At the r2SCAN+rVV10 level, YZrAsS5 (P-1) shows a volume of the conventional unit cell of 652.8 Å³ and a number of atoms in the cell of 32. According to r2SCAN+rVV10, MgSnO (P3m1, #156) has a volume of the conventional unit cell of 93.66 Å³ and a number of atoms in the cell of 6. At the EAM (force field) level, NiAg (P4/mmm, #123) shows a volume of the conventional unit cell (2 atoms) of 29.09 Å³. According to SCAN+rVV10, GaAlTe2 (P-6m2) has a volume of the conventional unit cell of 247.1 Å³, a number of atoms in the cell of 8 and a volume per atom of 30.89 Å³.